With DFT-r2SCAN, we obtain for Cu₅Au₂Zn₄ (space group C2/m) an elastic constant (C46) of -2.2 GPa.
With r2SCAN+rVV10, we obtain for I4/mmm TaNi2(001) on P63/mmc PdTe(10-10) a work of separation of 2.65 J/m², a shortest distance across of 2.44 Å and a contact potential of 0.244 eV.
With DFT-HSE06, we obtain for a Ge substitutional on As in LiAsF₆ (lithium hexafluoroarsenate) (space group R-3) (remark: further charges may be stable) a transition level above valence band (0/-1) of 1.97 eV and a transition level below conduction band (0/-1) of 6.41 eV.
With DFT-r2SCAN, we obtain for Sr₂CdUO₆ (space group P2₁/c) a static dielectric constant of 15.
Calculations on a neutral vacancy on the Si sublattice in Zn₂SiO₄ (zinc silicate) (space group R-3) (Si-rich limit) with DFT-r2SCAN yield a change of net moment of 0.0 μB.
Calculations on Ag3SbBr2Cl6 (space group C2/m) with DFT-HSE06 yield a computed band gap of 1.1 eV.
With DFT-HSE06, we obtain for the random-alloy phase of Sb₂S₀.₃₁₂Se₂.₆₈₈ (space group Pnma) a computed band gap of 1.5 eV.
Calculations on NdIrIn₂ (space group Cmcm) with DFT-r2SCAN yield an electron phonon coupling lambda of 0.53, a three lowest branches share of lambda of 30 %, a superconducting temperature without 4f moments of 0.88 K, a superconducting temperature anisotropic without 4f moments of 0.99 K, a superconducting temperature by McMillan's formula without 4f moments of 1.0 K and a superconducting temperature by Allen and Dynes formula without 4f moments of 1.0 K.
With DFT-r2SCAN, we obtain for ScZrPt₄Si₂ (space group Amm2) a permittivity at 633 nm (ε1) of 15 and a permittivity at 633 nm (ε2) of 22.
Calculations on Rb₂(O₂)F₂ (space group P2₁/c) with DFT-r2SCAN yield a field gradient Vzz (Rb) of 6.29 ×10²¹ V/m², a field gradient's asymmetry (Rb) of 0.09, a quadrupole coupling size (Rb) of 20.3 MHz, a highest NQR line (Rb) of 10.2 MHz, a field gradient Vzz (O) of 14.5 ×10²¹ V/m² and a field gradient's asymmetry (O) of 0.05.
Calculations on La₄SnBiSe₂ (space group P2/m) with r2SCAN+rVV10 yield a nearest neighbours (La–Se) of 3.12 Å, a nearest neighbours (La–Sn) of 3.19 Å and a nearest neighbours (La–Bi) of 3.23 Å.
Calculations on Hf6NbZn5 (space group Immm) with DFT-r2SCAN yield a nearest neighbours (Hf–Zn) of 2.82 Å and a nearest neighbours (Hf–Nb) of 2.87 Å.
Calculations on Rb2LiBaBr5 (space group Cmc21) with r2SCAN+rVV10 shifted to the HSE06 gap yield an onset of direct absorption at 1 per μm of 5.68 eV, a computed onset above band gap of 0.23 eV, an onset of direct absorption at 10 per μm of 6.28 eV, a direct absorption at 589 nm of 0.00 per μm and an efficiency of an ideal solar cell 0.5 μm thick by direct absorption of 0.0 %.
Calculations on RbZnSb (space group P-6m2) with r2SCAN+rVV10 yield a mean electron effective mass of 0.09 electron masses.
Calculations on Y₃Mg₃RhCu₂ (space group P-62m) with DFT-r2SCAN yield an absorption of a small sphere in water (400 to 700 nm) of 25 μm²/μm³ and an absorption of a small sphere in water (700 to 1350 nm) of 6.1 μm²/μm³.
Calculations on BaSr₃Ni₄Si₄ (space group I4mm) (pressure: 4 GPa) with DFT-HSE06 yield a computed band gap of 0.0 eV.
With DFT-r2SCAN, we obtain for Nb2Co2SiGe (space group P-4m2) (+2.4% uniaxial strain along [001], other dimensions held) (remark: doubtful) a hole mass (harmonic mean over directions) of 0.583 m_e.
With DFT-r2SCAN, we obtain for SrAgF₅ (space group C2/c) a distance to the next valence band of its spin of 0.06 eV.
With DFT-r2SCAN, we obtain for Sr3PtZn (space group P21/m) a volume of 34 Å³ per atom.
Calculations on CsTb₂Ag₃Se₅ (space group Cmcm) with DFT-HSE06 (remark: 4f levels left out) yield a computed band gap of 2.1 eV.
Calculations on V₄O₅F₇ (space group P1) with r2SCAN+U yield a mean electron effective mass of 2.40 electron masses.
With r2SCAN+rVV10, we obtain for LiAu2Ga2 (space group P-3m1) a plasma frequency along a of 5.83 eV, a plasma frequency along b of 5.83 eV, a plasma frequency along c of 6.85 eV and a highest plasma frequency of any direction of 6.85 eV.
Calculations on electron carriers in n = 3 Ruddlesden–Popper Sr₄Ti₃O₁₀ with r2SCAN+SOC yield a Seebeck coefficient at 900 K (doping 1e+18 per cm³) of -648 μV/K, a Seebeck coefficient at 900 K (doping 1e+19 per cm³) of -450 μV/K, a Seebeck coefficient at 900 K (doping 1e+20 per cm³) of -254 μV/K and a Seebeck coefficient at 900 K (doping 1e+21 per cm³) of -98 μV/K.
Calculations on Rb2ZnMnCl6 (space group Fm-3m) with r2SCAN+U+rVV10 yield a net magnetic moment of 0.0 μB per atom.
With DFT-r2SCAN, we obtain for La₃CoGaS₇ (space group P6₃) a distance to the next valence band of its spin of 0.00 eV.
With DFT-r2SCAN, we obtain for LaLuNb₂O₈ (space group Cm) a static dielectric constant of 53.
Calculations on ZnRu2O5 (space group Imm2) with DFT-r2SCAN yield a formation energy of -1.2 eV per atom.
With DFT-PBEsol, we obtain for Cd₆S₅Te (space group R3) a computed band gap of 0.9 eV.
With DFT-PBEsol, we obtain for W₃Mo₃Al₂ (space group R32) a volume of 15 Å³ per atom.
Calculations on holes in zircon-type tantalum borate with HSE06+SOC yield a Seebeck coefficient at 900 K (doping 1e+18 per cm³) of 770 μV/K, a Seebeck coefficient at 900 K (doping 1e+19 per cm³) of 572 μV/K, a Seebeck coefficient at 900 K (doping 1e+20 per cm³) of 375 μV/K and a Seebeck coefficient at 900 K (doping 1e+21 per cm³) of 192 μV/K.
Calculations on Li₇TaO₆ (space group R3) with DFT-r2SCAN yield a strongest infrared line of 536 cm-1, a strongest infrared line's intensity of 1784 km/mol, a total infrared intensity of 9417 km/mol and a highest polar longitudinal frequency of 797 cm-1.
With DFT-r2SCAN, we obtain for SrCa5S6 (space group C2/m) an electron mass (at 2° from [10−1]) of 0.44 m_e and an electron mass (across that direction) of 0.43 m_e.